## Ge3SeS2 (P21/m), electrons
HSE06 + spin-orbit coupling results
thermoelectric power at 900 K and a carrier density of 1e+18 cm⁻³: -557 uV/K
thermoelectric power at 900 K and a carrier density of 1e+19 cm⁻³: -413 uV/K
thermoelectric power at 900 K and a carrier density of 1e+20 cm⁻³: -241 uV/K
thermoelectric power at 900 K and a carrier density of 1e+21 cm⁻³: -126 uV/K

## Mn₃As₂ (#12)
r²SCAN results
calculated density: 6.12 g cm⁻³

## Co2Ga2Ge (P-3m1), (01-11) surface, ending in Ga over Co
r²SCAN results
mean of the two principal surface stresses (tension positive): 1.8 N/m

## HgUCl₅ (#74)
r2SCAN+rVV10 results
formation enthalpy: -1.6 eV atom⁻¹

## CsLaIn₂Br₆ (#146)
r2SCAN+rVV10 results
electron effective mass in the ab plane: 30 m_e
effective mass of electrons along the crystallographic c axis: 40 m_e

## Y₆AsO₁₂ (#148)
r²SCAN results
Y-projected mean phonon frequency: 173 1/cm
As-projected mean phonon frequency: 276 1/cm
O-projected mean phonon frequency: 404 1/cm

## TiP₂S₆ (#146)
r2SCAN + spin-orbit coupling results
magnitude of the valence-band spin splitting: 9 meV
spin-orbit-induced spin splitting in the conduction band: 14 meV

## YCo2Al2B (P4/mmm)
r²SCAN results
d ln M/d ln V: 1.65
modulus of hydrostatic compression: 136 GPa

## ThCr₂Ge₂ (#139)
r²SCAN results
4s orbital population per Ge atom (occupied states): 1.3
occupied Ge 4s band center relative to the Fermi level: -9.40 eV
4p orbital population per Ge atom (occupied states): 3.0
occupied Ge 4p band center relative to the Fermi level: -3.35 eV

## amorphous Sb19S81
r2SCAN+rVV10 results
remark: a learned potential made the glass; its conductivities tend to be high
Cahill-Pohl minimum thermal conductivity at 300 K: 0.30 W/m·K
Cahill-Pohl lower limit to the thermal conductivity at high T: 0.31 W/m·K
longitudinal sound velocity vl: 2.43 km/s
vT: 1.30 km/s

## Lu₂GeBr₂ (#166)
r2SCAN+rVV10 shifted to the HSE06 gap results
theoretical energy difference ΔE (absorption onset minus band gap): 0.59 eV
threshold energy for direct absorption of 10 per micrometer: 1.11 eV
α at 589 nm (direct transitions only): 27 per μm
ideal solar cell efficiency η (thickness L = 0.5 μm, direct absorption): 10.0 %

## Ba₃Si₅ (#63)
r²SCAN results
real part ε1 of the complex permittivity for 633 nm light: 6.6
imaginary permittivity ε″ at 633 nm: 8.4

## MgScSi₂ (#123)
AM05 results
min. optical phonon freq. at Γ (imag. as negative): 141.6 1/cm

## C₁₈H₄Cl₄As₄S₄ (#2), [001] axis strained uniaxially by +1.5%
HSE06+D3(BJ) results
electron band mass: 2.46 m_e

## V₂P (divanadium phosphide) (#62)
r²SCAN results
temperature coefficient of resistance (TCR) at 300 K: 0.39 % per K
electrical resistivity at 77 K: 4.9 uOhm cm
8 nm wire resistivity at 300 K along the best of three axes: 51 uOhm cm
current-weighted electron mean free path at 300 K: 2.8 nm
Drude relaxation time at 300 K: 7.7 fs
Wiedemann–Franz estimate of κe at T = 300 K: 15 W/m·K

## 2H-aluminum nitride, N self-interstitial
HSE06 results
(-1/-3) defect level above the top of the valence band: 5.04 eV
(-1/-3) defect level below the bottom of the conduction band: 0.56 eV

## C16H14Cl2Mo2N6O5 (P-1)
r2SCAN+rVV10 results
magnitude of CQ(Cl): 28.0 MHz
maximum chlorine nuclear quadrupole resonance (NQR) frequency: 14.1 MHz

## MgB₂GeN₄ (#121), under an applied pressure of 16 GPa
PBEsol results
min. optical phonon freq. at Γ (imag. as negative): 326.4 1/cm
average ε∞: 5.261
long-wavelength refractive index n∞ averaged over polarisation directions: 2.294
linear birefringence (e-ray index minus o-ray index): 0.099

## ScNb₂ (#139)
r²SCAN results
scandium 3d density of states at the Fermi energy per eV per scandium atom: 0.80
niobium 4d density of states at the Fermi energy per eV per niobium atom: 0.93

## Ce₃NiSi₃ (#44)
r²SCAN results
mean Ce Bader volume: 22.7 Å³
mean Ni Bader volume: 17.1 Å³
mean Si Bader volume: 23.0 Å³

## HfNb₂O₇ (#205)
HSE06 results
formation enthalpy: -3.0 eV atom⁻¹

## CaMn₆AlGe₅ (#8)
r²SCAN results
plasma energy: 1.84 eV
√⟨v_F²⟩: 2.31 ×10⁵ m/s
figure of merit ρ0λ: 36.0 ×10⁻¹⁶ Ω m²
lowest plasma frequency ωp: 1.36 eV
ωp,max: 2.25 eV
electrical resistivity times electron mean free path (ρ·λ) for transport along the best axis: 23.4 ×10⁻¹⁶ Ω m²

## Sc₆Sb₂Te₃Se (#12), 121Sb Mössbauer spectrum
r²SCAN results
δIS (Sb, rel. to InSb): 1.59 mm/s
antimony nuclear quadrupole coupling e²Qq: -0.65 mm/s
principal component of the electric field gradient at the antimony site: 1.47 ×10²¹ V/m²
asymmetry parameter of the electric field gradient at Sb: 0.23

## ScGa3N4 (Cm), Ho on Sc's site
r2SCAN with HSE06 band edges results
ZPL energy for electron capture by the +1 charge state: 3.12 eV
E_rel (e⁻ capture at q = +1): 0.50 eV
mean energy of the phonons coupled to electron capture by a center of charge +1: 54 meV
HR factor S, lower limit (e⁻ capture, charge state +1): 9.3
classical energy barrier to non-radiative electron capture by the defect in charge state +1: 3.42 eV
emission maximum assuming radiative electron capture by a center of charge +1: 2.62 eV

## V3Si (Fm-3m)
PBEsol results
a-axis lattice constant: 5.862 Å
calculated density: 5.965 g cm⁻³
mean NN distance: 2.538 Å
mean interatomic distance between vanadium and its 8 nearest neighbouring atoms: 2.538 Å
measured: V3Si (Pm-3n): density = 5.7 g/cm³ (298 K)

## La₂YMn₄Sn₄ (#71)
PBEsol+DMFT results
remark: not the ground state
largest local d moment surviving at long times in the paramagnet: 3.500 μ_B
largest instantaneous d-electron local moment: 3.646 μ_B

## Sr2RhIrSn4 (Amm2)
r²SCAN results
shortest Rh–Sn distance: 2.73 Å
shortest Ir–Sn distance: 2.75 Å
shortest Sr–Ir distance: 3.20 Å
shortest Sr–Rh distance: 3.20 Å

## Ca₂Ir₄ZnAs₃ (#115)
r²SCAN results
volume: 18 A^3/atom

## MoF₃ (molybdenum trifluoride) (#155), temperature: 300
r2SCAN+U results
Γ_4ph/Γ_total of heat-carrying phonons at 300 K (r2SCAN+U, BTE): 18.2 %
phonon mean free path at 50% cumulative lattice thermal conductivity at 300 K (BTE, r2SCAN+U): 20.2 nm

## HgPb₃Se₃Te (#160)
MACE-MPA-0 (machine-learned potential) results
min. optical phonon freq. at Γ (imag. as negative): 27.43 1/cm

## BaIn₂O₄ (#11), In self-interstitial
r2SCAN with HSE06 band edges results
remark: further charges may be stable
FWHM at 300 K of the luminescence from hole capture by a centre of charge +1: 0.57 eV

## HfO₂ (hafnium oxide) (#14), V_O-mediated C_O diffusion, monoclinic, neutral charge state
r²SCAN results
migration barrier along [0 1 0]: 2.71 eV
peak energy of the highest guest-atom jump: 2.71 eV
upper limit on E_mig for (1 0 0) in-plane diffusion: 3.03 eV
upper bound on the 3D migration barrier: 3.13 eV